Within r²SCAN+rVV10 with HSE06 band edges, Fm-3m MnS(100) on F-43m InAs(110) is found to have a valence-band edge of the film above that of the substrate of 0.01 eV and a conduction-band edge of the film above that of the substrate of 2.53 eV.

Within r2SCAN, BaV$_2$SiO$_8$ (P$\bar{3}$) is found to have an incompressibility of 41 GPa.